Formula & Symmetry & Functional & Result \\
\hline
Sn₄AuK₃ & Pmmn & DFT-r2SCAN & electron DOS effective mass 0.69 m₀; effective conduction band density of states (300 K) 1.4e+19 per cm³; ΔE to next CB 0.00 eV; hole effective mass m_p* 0.51 m₀; valence-band density-of-states effective mass 1.8 m₀; N_V (300 K) 6e+19 per cm³ \\
FeRb₂IF₆ & I4/mmm & r²SCAN+U & electron DOS effective mass 7.0 m₀; effective conduction band density of states (300 K) 4.7e+20 per cm³; energy difference from the first conduction band to the next with the same spin 0.27 eV; hole effective mass m_p* 7.1 m₀; valence-band density-of-states effective mass 11 m₀; N_V (300 K) 9.8e+20 per cm³ \\
GaKP₄O₁₂ & C2/m & DFT-r2SCAN & electron DOS effective mass 0.60 m₀; effective conduction band density of states (300 K) 1.2e+19 per cm³; ΔE to next CB 0.88 eV; hole effective mass m_p* 10 m₀; valence-band density-of-states effective mass 6.8 m₀; N_V (300 K) 4.5e+20 per cm³ \\
C₁₄H₂₂CoN₄O₁₀ & P1̄ & r²SCAN+rVV10 & electron DOS effective mass 15 m₀; effective conduction band density of states (300 K) 1.5e+21 per cm³; energy difference from the first conduction band to the next with the same spin 0.65 eV; energy of the opposite-spin conduction band minimum above the CBM 0.66 eV; hole effective mass m_p* 26 m₀; valence-band density-of-states effective mass 9.1 m₀ \\
LuNaPo₂ & R3̄m & r²SCAN+rVV10 & electron DOS effective mass 1.4 m₀; effective conduction band density of states (300 K) 4.3e+19 per cm³; ΔE to next CB 1.22 eV; hole effective mass m_p* 0.41 m₀; valence-band density-of-states effective mass 0.89 m₀; N_V (300 K) 2.1e+19 per cm³ \\
Zr₂ZnAg₂F₁₄ & C2/m & DFT-r2SCAN & electron DOS effective mass 6.3 m₀; effective conduction band density of states (300 K) 4e+20 per cm³; energy difference from the first conduction band to the next with the same spin 0.06 eV; hole effective mass m_p* 4.5 m₀; valence-band density-of-states effective mass 5.6 m₀; N_V (300 K) 3.3e+20 per cm³ \\
USc₂NaO₆ & R3 & r²SCAN+U & electron DOS effective mass 12 m₀; effective conduction band density of states (300 K) 1e+21 per cm³; energy difference from the first conduction band to the next with the same spin 0.06 eV; energy of the opposite-spin conduction band minimum above the CBM 0.31 eV; valence-band density-of-states effective mass 27 m₀; N_V (300 K) 3.5e+21 per cm³ \\
K2Zn2Be2Si3O11 & Imma & DFT-r2SCAN & electron DOS effective mass 0.54 m₀; effective conduction band density of states (300 K) 9.9e+18 per cm³; ΔE to next CB 1.41 eV; hole effective mass m_p* 11 m₀; valence-band density-of-states effective mass 12 m₀; N_V (300 K) 1e+21 per cm³ \\
ordered Sr₀.₅Ca₀.₅H₂ & Pnma & DFT-r2SCAN & electron DOS effective mass 1.3 m₀; effective conduction band density of states (300 K) 3.6e+19 per cm³; ΔE to next CB 0.00 eV; hole effective mass m_p* 1.8 m₀; valence-band density-of-states effective mass 2.0 m₀; N_V (300 K) 7.3e+19 per cm³ \\
Cu₃Na₂CsAs₂ & R3̄m & DFT-r2SCAN & electron DOS effective mass 0.23 m₀; effective conduction band density of states (300 K) 2.7e+18 per cm³; ΔE to next CB 1.32 eV; hole effective mass m_p* 0.49 m₀; valence-band density-of-states effective mass 0.96 m₀; N_V (300 K) 2.4e+19 per cm³ \\
K2PbO3 & Cmc21 & DFT-r2SCAN & electron DOS effective mass 0.53 m₀; effective conduction band density of states (300 K) 9.6e+18 per cm³; ΔE to next CB 1.92 eV; hole effective mass m_p* 11 m₀; valence-band density-of-states effective mass 12 m₀; N_V (300 K) 1.1e+21 per cm³ \\
C₂₂H₂₀B₂F₈N₄ & P1̄ & r²SCAN+rVV10 & electron DOS effective mass 3.2 m₀; effective conduction band density of states (300 K) 1.4e+20 per cm³; ΔE to next CB 0.10 eV; hole effective mass m_p* 2.7 m₀; valence-band density-of-states effective mass 5.0 m₀; N_V (300 K) 2.8e+20 per cm³ \\
Cs2CoPd3F12 & P-1 & r²SCAN+U & electron DOS effective mass 6.7 m₀; effective conduction band density of states (300 K) 4.4e+20 per cm³; energy difference from the first conduction band to the next with the same spin 0.27 eV; energy of the opposite-spin conduction band minimum above the CBM 0.00 eV; hole effective mass m_p* 2.7 m₀; valence-band density-of-states effective mass 5.9 m₀ \\
SnPb₄TeS₄ & R3m & r²SCAN+rVV10 & electron DOS effective mass 0.35 m₀; effective conduction band density of states (300 K) 5.2e+18 per cm³; ΔE to next CB 1.07 eV; hole effective mass m_p* 0.15 m₀; valence-band density-of-states effective mass 0.35 m₀; N_V (300 K) 5.1e+18 per cm³ \\
CuNa₃Cl₆ & R3̄m & r²SCAN+rVV10 & electron DOS effective mass 2.9 m₀; effective conduction band density of states (300 K) 1.3e+20 per cm³; energy difference from the first conduction band to the next with the same spin 0.18 eV; hole effective mass m_p* 1.1 m₀; valence-band density-of-states effective mass 2.4 m₀; N_V (300 K) 9.3e+19 per cm³ \\
Re₂NiRa₄O₁₂ & R3̄m & r²SCAN+U & electron DOS effective mass 5.3 m₀; effective conduction band density of states (300 K) 3.1e+20 per cm³; energy difference from the first conduction band to the next with the same spin 0.05 eV; energy of the opposite-spin conduction band minimum above the CBM 0.01 eV; hole effective mass m_p* 3.3 m₀; valence-band density-of-states effective mass 8.9 m₀ \\